Simulation summary

crystal	space group	theory	VB1–VB2 splitting [eV]
AuCeKS3	Cmcm	r²SCAN+rVV10	0.03
PbRb2I2F2	I4/mmm	r²SCAN+rVV10	0.56
Li2ScHP2O8	P2_1	DFT-r2SCAN	0.00
Rb5ClF4	C2/m	r²SCAN+rVV10	0.23
Cs3AsTe3	C2/m	r²SCAN+rVV10	0.20
ZnAgF3	R-3c	DFT-r2SCAN	0.00
Lu2Si2O7	P-1	DFT-r2SCAN	0.09
SmLiCs2Br6	Fm-3m	r²SCAN+rVV10	0.00